Computed values

Calculations on NbN (P4/nmm) with r²SCAN yield a volume of the unit cell (4 atoms) of 42.92 Å³.

Calculations on rock-salt ScSb (Fm-3m) with GGA-PBEsol yield a cell volume of 196.0 Å³ and a number of atoms in the cell of 8.

Calculations on tetragonal lead manganese oxide Pb2MnO4 (P-42_1c) with vdW-DF-cx yield a cell volume V (56 atoms) of 833.3 Å³ and a volume per atom of 14.88 Å³.

With HSE12s, we obtain for Fe3CoPtNi7 (Pmmm) (remark: doubtful: the cell isn't fully relaxed) a cell volume V of 155.0 Å³, a number of formula units Z of 1 and a volume per atom of 12.91 Å³.